Calculated properties

## CaSbF5 (P2_1/c)
r²SCAN results
stiffness coefficient c46: 4.1 GPa

## NaSr3Be3(BO3)3F4 (R3m)
r²SCAN results
stiffness coefficient c11: 134 GPa
stiffness coefficient c12: 64.7 GPa
stiffness coefficient c13: 53.5 GPa
stiffness coefficient c33: 132 GPa
stiffness coefficient c44: 30.8 GPa
stiffness coefficient c14: 13.6 GPa

## YC2 (C2/m)
r²SCAN results
stiffness coefficient c11: 221 GPa
stiffness coefficient c12: 64.0 GPa
stiffness coefficient c13: 53.6 GPa
stiffness coefficient c22: 255 GPa
stiffness coefficient c23: 22.1 GPa
stiffness coefficient c33: 335 GPa

## ScCu5Zn2 (P4/mmm)
r²SCAN results
stiffness coefficient c11: 215 GPa
stiffness coefficient c12: 43.5 GPa
stiffness coefficient c13: 110 GPa
stiffness coefficient c33: 143 GPa
stiffness coefficient c44: 73.9 GPa
stiffness coefficient c66: 17.0 GPa

## AgRhF5 (C2/c)
r²SCAN results
stiffness coefficient c11: 70.9 GPa
stiffness coefficient c12: 4.7 GPa
stiffness coefficient c13: 48.5 GPa
stiffness coefficient c22: 63.2 GPa
stiffness coefficient c23: -7.9 GPa
stiffness coefficient c33: 104 GPa

## AgPtF6 (P-1)
r²SCAN results
stiffness coefficient c44: 21.3 GPa
stiffness coefficient c55: 17.6 GPa
stiffness coefficient c66: 13.0 GPa
stiffness coefficient c14: 8.5 GPa
stiffness coefficient c15: -6.0 GPa
stiffness coefficient c16: 1.2 GPa

## ZnCo3F8 (C222)
r2SCAN+U and HSE06 results
stiffness coefficient c44: 16.0 GPa
stiffness coefficient c55: 27.1 GPa
stiffness coefficient c66: 24.2 GPa

## AgMn(PO4)2 (C2/m)
r2SCAN+U results
remark: elastically unstable
stiffness coefficient c46: 55.2 GPa

## La2Ni4CuSi3 (P-4m2)
r²SCAN results
stiffness coefficient c11: 211 GPa
stiffness coefficient c12: 64.4 GPa
stiffness coefficient c13: 107 GPa
stiffness coefficient c33: 175 GPa
stiffness coefficient c44: 60.4 GPa
stiffness coefficient c66: 21.3 GPa

## Ba(NH3)(BH4)2 (Pnma)
r²SCAN results
stiffness coefficient c11: 24.1 GPa
stiffness coefficient c12: 9.6 GPa
stiffness coefficient c13: 8.3 GPa
stiffness coefficient c22: 34.9 GPa
stiffness coefficient c23: 14.7 GPa
stiffness coefficient c33: 32.7 GPa

## BaCaAuZn (Amm2)
r²SCAN results
stiffness coefficient c44: 17.0 GPa
stiffness coefficient c55: 15.8 GPa
stiffness coefficient c66: 11.7 GPa

## NdRu2B2 (Fddd)
r²SCAN results
stiffness coefficient c11: 244 GPa
stiffness coefficient c12: 150 GPa
stiffness coefficient c13: 166 GPa
stiffness coefficient c22: 319 GPa
stiffness coefficient c23: 106 GPa
stiffness coefficient c33: 260 GPa

## Sr2CaMoO6 (Fm-3m)
r²SCAN results
stiffness coefficient c11: 264 GPa
stiffness coefficient c12: 58.3 GPa
stiffness coefficient c44: 29.2 GPa

## Sc2P (P4/nmm)
r²SCAN results
stiffness coefficient c11: 171 GPa
stiffness coefficient c12: 54.9 GPa
stiffness coefficient c13: 49.7 GPa
stiffness coefficient c33: 236 GPa
stiffness coefficient c44: 71.4 GPa
stiffness coefficient c66: 65.8 GPa

## C2H3BF4LiN (P2_1/c)
r2SCAN+rVV10 results
stiffness coefficient c11: 21.7 GPa
stiffness coefficient c12: 10.4 GPa
stiffness coefficient c13: 8.8 GPa
stiffness coefficient c22: 19.2 GPa
stiffness coefficient c23: 8.0 GPa
stiffness coefficient c33: 19.3 GPa

## LaAu4Ga3 (P4/mmm)
r²SCAN results
stiffness coefficient c11: 140 GPa
stiffness coefficient c12: 59.6 GPa
stiffness coefficient c13: 87.1 GPa
stiffness coefficient c33: 167 GPa
stiffness coefficient c44: 19.4 GPa
stiffness coefficient c66: 15.8 GPa

## CrTiSe4 (P2/m)
r2SCAN+rVV10 results
stiffness coefficient c44: 6.1 GPa
stiffness coefficient c55: 6.1 GPa
stiffness coefficient c66: 32.5 GPa
stiffness coefficient c15: 0.5 GPa
stiffness coefficient c25: -0.2 GPa
stiffness coefficient c35: 0.1 GPa

## ScIn2VO6 (R3)
r2SCAN+U results
stiffness coefficient c15: 15.9 GPa

## La5ZnGa2 (I4/mcm)
r²SCAN results
stiffness coefficient c11: 62.6 GPa
stiffness coefficient c12: 35.7 GPa
stiffness coefficient c13: 32.3 GPa
stiffness coefficient c33: 39.9 GPa
stiffness coefficient c44: 20.6 GPa
stiffness coefficient c66: 17.8 GPa

## Cr4Fe (C2/m)
r²SCAN results
stiffness coefficient c44: 122 GPa
stiffness coefficient c55: 122 GPa
stiffness coefficient c66: 116 GPa
stiffness coefficient c15: 3.5 GPa
stiffness coefficient c25: -3.8 GPa
stiffness coefficient c35: 5.2 GPa

## Pd8GaGe2 (C2/m)
r²SCAN results
stiffness coefficient c11: 183 GPa
stiffness coefficient c12: 130 GPa
stiffness coefficient c13: 132 GPa
stiffness coefficient c22: 225 GPa
stiffness coefficient c23: 164 GPa
stiffness coefficient c33: 201 GPa

## BaEu2ZnO5 (Pnma)
r²SCAN results
stiffness coefficient c44: 50.0 GPa
stiffness coefficient c55: 73.7 GPa
stiffness coefficient c66: 32.9 GPa

## Sc8Co2Ag (Imm2)
r²SCAN results
stiffness coefficient c44: 24.3 GPa
stiffness coefficient c55: 32.9 GPa
stiffness coefficient c66: 37.1 GPa

## CuAu2F8 (P21/c)
r²SCAN results
stiffness coefficient c46: -0.4 GPa

## La3MgIr (P-1)
r²SCAN results
stiffness coefficient c44: 13.5 GPa
stiffness coefficient c55: 11.6 GPa
stiffness coefficient c66: 11.0 GPa
stiffness coefficient c14: 1.6 GPa
stiffness coefficient c15: -1.4 GPa
stiffness coefficient c16: 0.9 GPa

## Pd5Ge (C2/m)
r²SCAN results
stiffness coefficient c11: 273 GPa
stiffness coefficient c12: 117 GPa
stiffness coefficient c13: 132 GPa
stiffness coefficient c22: 242 GPa
stiffness coefficient c23: 154 GPa
stiffness coefficient c33: 218 GPa

## C6H15ClN2O (P2_1)
r2SCAN+rVV10 results
stiffness coefficient c44: 6.6 GPa
stiffness coefficient c55: 5.1 GPa
stiffness coefficient c66: 7.5 GPa
stiffness coefficient c15: -1.0 GPa
stiffness coefficient c25: -1.4 GPa
stiffness coefficient c35: -1.1 GPa

## TlSrTaS4 (P2_1/m)
r2SCAN+rVV10 results
remark: elastically unstable
stiffness coefficient c44: 6.5 GPa
stiffness coefficient c55: 15.6 GPa
stiffness coefficient c66: -4.0 GPa
stiffness coefficient c15: -11.0 GPa
stiffness coefficient c25: -1.0 GPa
stiffness coefficient c35: 3.2 GPa

## Hf2Fe2Zn (Immm)
r²SCAN results
stiffness coefficient c11: 193 GPa
stiffness coefficient c12: 107 GPa
stiffness coefficient c13: 108 GPa
stiffness coefficient c22: 193 GPa
stiffness coefficient c23: 79.8 GPa
stiffness coefficient c33: 200 GPa

## Hf2Co3Al (P6_3/mmc)
r²SCAN results
stiffness coefficient c11: 315 GPa
stiffness coefficient c12: 76.0 GPa
stiffness coefficient c13: 90.8 GPa
stiffness coefficient c33: 265 GPa
stiffness coefficient c44: 40.6 GPa

## HfPd6Zn5 (Cmmm)
r²SCAN results
stiffness coefficient c44: 84.4 GPa
stiffness coefficient c55: 69.8 GPa
stiffness coefficient c66: 80.9 GPa

## HfTiPd4 (C2/m)
r²SCAN results
stiffness coefficient c44: 63.4 GPa
stiffness coefficient c55: 14.3 GPa
stiffness coefficient c66: 67.8 GPa
stiffness coefficient c15: 0.4 GPa
stiffness coefficient c25: -11.3 GPa
stiffness coefficient c35: -14.0 GPa